According to r2SCAN meta-GGA, hexagonal MnOs (P-6m2) has a unit cell volume of 27.38 Å³, a number of atoms in the cell of 2 and a volume per atom of 13.69 Å³.

According to r2SCAN meta-GGA, orthorhombic K$_3$VAs$_2$ (Ibam) has a unit cell volume of 751.7 Å³ and a number of atoms in the cell of 24.

At the r2SCAN+U level, rhombohedral InCr$_2$VO$_6$ (R3) shows a unit cell volume (hexagonal axes, 30 atoms) of 315.6 Å³.

At the HSE06 hybrid DFT level, tetragonal AgHfSbSe$_4$ (P4$_1$22) shows a unit cell volume (28 atoms) of 750.4 Å³ and a volume per atom of 26.80 Å³.

At the r2SCAN+rVV10 level, orthorhombic V$_2$AlAs$_3$ (Amm2) shows a unit cell volume (156 atoms) of 2870 Å³.

At the HSE12 level, trigonal AgCuAl (P-3m1) shows a unit cell volume (6 atoms) of 88.45 Å³.

At the DFT-LDA level, α-germanium(II) selenide shows a unit cell volume (8 atoms) of 169.9 Å³ and a volume per atom of 21.24 Å³.

At the DFT (PBE) level, orthorhombic In$_3$AlP$_3$As (Amm2) shows a unit cell volume of 330.8 Å³, a number of formula units Z of 2 and a volume per atom of 20.67 Å³.